Simulation summary

orthorhombic YFeO3 [Pnma], on the r2SCAN+U structure | LC-ωPBE | calculated VBM–CBM gap: 8.92 eV; vs measured: band gap 2.6 eV (n-type)
C12H23Al2NO [P-1, no. 2] | r2SCAN with spin–orbit coupling | valence-band spin splitting: 0.00 meV | spin-splitting coefficient α_VB: 0.00 eV Å | conduction-band spin splitting: 0.00 meV | k-linear conduction-band spin-splitting coefficient: 0.00 eV Å
weinschenkite (YPO4·2H2O), n-type carriers | r2SCAN with spin–orbit coupling | Seebeck coefficient α for a doping density of 1e+18/cm³ at 900 K: -612 μV K⁻¹ | Seebeck coefficient α for a doping density of 1e+19/cm³ at 900 K: -414 μV K⁻¹ | Seebeck coefficient α for a doping density of 1e+20/cm³ at 900 K: -229 μV K⁻¹ | Seebeck coefficient α for a doping density of 1e+21/cm³ at 900 K: -99 μV K⁻¹
BaSi2O5 [Pnma] | DFT (r2SCAN) | elastic constant C11: 106 GPa | elastic constant C12: 36.3 GPa | elastic constant C13: 39.8 GPa | elastic constant C22: 144 GPa | elastic constant C23: 20.9 GPa | elastic constant C33: 86.3 GPa
Co4EuP3 [P4/mmm, no. 123], (001) biaxial strain, ε = -2% | hybrid DFT (HSE06) | DOS within ~0.2 eV of E_F: 0.291 states/eV per atom | spin polarization around the Fermi energy: 12.04 % | largest on-site spin moment: 6.913 μ_B | ΔE vs. the undeformed cell: 11.53 meV/atom | average in-plane normal stress (+ tensile, − compressive): -6.886 GPa
Cu5Rh3 [R-3m, no. 166] | DFT (r2SCAN) | G-modulus: 71.8 GPa | modulus of elasticity: 192 GPa | Poisson ratio: 0.34 | density: 10.4 g/cm^3 | bulk modulus: 196 GPa | universal anisotropy factor A_U: 1.3
Sn4Zr2Er3 [P21/c, no. 14], (100) surface plane | DFT (r2SCAN) | specific surface energy: 1.21 J/m2
Zn2SrBa2P4 [C2/m, no. 12] | r2SCAN+rVV10 | V_zz(Ba): -1.24 ×10²¹ V/m² | EFG asymmetry parameter η at the Ba site: 0.63 | absolute value of eQV_zz/h at the barium nucleus: 7.10 MHz | frequency of the uppermost Ba NQR line: 3.78 MHz | V_zz(Sr): -4.39 ×10²¹ V/m² | EFG asymmetry parameter η at the Sr site: 0.82
CsLi2CeCl6 [R-3] | r2SCAN+U shifted to the HSE06 gap | refractive index at 589 nm (E ⊥ c): 1.54 | refractive index n in the crystallographic c direction at λ = 589 nm: 1.53
Sc4As3Se [Cmmm], (201) surface, ending in Sc4As3Se over Sc4As3Se | DFT (r2SCAN) | half the trace of the surface stress tensor (tensile positive): 1.7 N/m
davemaoite (CaSiO3) [Pm-3m, no. 221], tungsten-on-silicon substitution (W_{Si}), 1 out of 8 | hybrid DFT (HSE06) (remark: doubtful: differences from other cells or methods may come from unequal k-meshes, smearings or other settings) | largest on-site spin moment: 1.464 μ_B
2-MnP4 [P-1], on the r2SCAN structure | CAM-B3LYP | calculated minimum vertical gap between the valence and conduction bands: 4.54 eV; vs measured: MnP4 (monoclinic 8-layer (8L), C2/c): band gap 0.28 eV (single crystal, thermal gap, twice the resistivity activation energy, resistivity vs temperature)
ZnKP [P-6m2, no. 187] | r2SCAN+rVV10 | energy above hull (E_hull): 8 meV/atom | E_coh: 2.62 eV/atom | density: 3.14 g/cm^3
Nb2Cr3Co [R-3m] | MACE-MPA-0 (machine-learned potential) | G_VRH: 72.51 GPa | VRH-averaged elastic modulus E: 193.2 GPa | elastic stiffness coefficient c11: 290.9 GPa | elastic stiffness coefficient c12: 150.4 GPa | elastic stiffness coefficient c13: 136.5 GPa | elastic stiffness coefficient c33: 298.6 GPa
LaRh2Bi2 [P21/m] | hybrid DFT (HSE06) | calculated VBM–CBM gap: 0.00 eV
hexagonal LiO(10-10)/tetragonal Ba3In2O6(001) | r2SCAN+rVV10 | interface separation energy: 0.764 J/m2 | shortest film–substrate distance: 1.78 Å | interfacial dipole energy: -1.01 eV
sodalite-type Mg4P6N12S, fluorine-on-sulfur substitution (F_{S}) | hybrid DFT (HSE06) | donor level (1+/0) above E_v: 3.77 eV | donor level (1+/0) below E_c: 2.58 eV | acceptor level (0/1-) above E_v: 4.27 eV | acceptor level (0/1-) below E_c: 2.08 eV | double acceptor level (1-/2-) above E_v: 6.20 eV | double acceptor level (1-/2-) below E_c: 0.16 eV
Cs2Pu2HfSe6 [C2/m] | r2SCAN+rVV10 | opposite-spin valence band edge below the VBM: 1.26 eV | onset of opposite-spin states above the bottom of the conduction band: 0.60 eV
monoclinic HfO2 [P21/c], La on Hf's site next to interstitial Li | DFT (r2SCAN) (remark: some electrons of La_Hf–Li_i(-2) may be the host's own; some electrons of Li_i(-1) may be the host's own) | E_b (La_{Hf}^{1-} + Li_{i}^{1-} ⇌ (La_{Hf}-Li_{i})^{2-}, positive if bound): 0.05 eV
PtBa8O2 [C2/m, no. 12] | r2SCAN+rVV10 | Ba 5d projected DOS at the Fermi level (states/eV per Ba atom): 0.62 | Pt 5d projected DOS at the Fermi level (states/eV per Pt atom): 0.058 | O 2p projected DOS at the Fermi level (states/eV per O atom): 0.066
Sn5Ir3Y2 [Cmc21, no. 36] | DFT (r2SCAN) | DOS at the Fermi level: 0.40 per eV per atom
Be2SeS [I-42d], Be vacancy | hybrid DFT (HSE06) (remark: further charges may be stable) | double acceptor level (1-/2-) above E_v: 1.44 eV | double acceptor level (1-/2-) below E_c: 2.26 eV
Ba14LiNa14N6 [Fm-3m, no. 225], (100) surface plane, Ba-terminated, with N beneath | DFT (r2SCAN) | electron work function: 2.37 eV
Hg2Zn3Te5 [R3m, no. 160] | PBEsol+D3(BJ) (remark: doubtful: the gap is so narrow that the bands may be inverted) | effective mass of electrons: 0.03 m0
Y3ScIr4 [P4/mmm] | DFT (r2SCAN) | Y 4d projected DOS at the Fermi level (states/eV per Y atom): 0.13 | Sc 3d projected DOS at the Fermi level (states/eV per Sc atom): 0.13 | Ir 5d projected DOS at the Fermi level (states/eV per Ir atom): 0.31
BiAgF4 [P4/mmm, no. 123], vanadium-on-bismuth substitution | r2SCAN with HSE06 band edges (remark: further charges may be stable) | double donor level (2+/1+) above E_v: 1.02 eV | double donor level (2+/1+) below E_c: 2.79 eV | donor level (1+/0) above E_v: 1.97 eV | donor level (1+/0) below E_c: 1.84 eV
Y2C electride [R-3m] | r2SCAN+rVV10 | interband imaginary permittivity ε″ at 3 eV: 6.5 | interband imaginary permittivity ε″ at 5 eV: 4.6
Y2Pt2Bi [P4/mbm], neutral Pt-on-Y antisite, 30-atom cell | SOGGA | DOS within ~0.4 eV of E_F: 0.468 states/eV per atom
InZnCl3 [P1, no. 1] | r2SCAN+rVV10 | energy offset between the first and second valence bands: 0.11 eV
TlCu3O2 [P-3m1], temperature: 300 | Boltzmann equation in PET-MAD, on a structure that the potential relaxed and DFT didn't | phonon ⟨Γ/ω⟩ at 300 K (MLIP, BTE): 15.07 %
Ga4Sr3O9 [P-1, no. 2], magnesium-on-gallium substitution (Mg_{Ga}), Wyckoff 2i, at 0.39 0.17 0.8 in direct coordinates | r2SCAN with HSE06 band edges | number of unpaired electrons in the 0 charge state: 1 | number of unpaired electrons in the -1 charge state: 0.00
GdW3N72 [P3, no. 143], (0001) surface plane | r2SCAN+rVV10 (remark: perhaps lowered by a distortion) | specific surface energy: 0.10 J/m2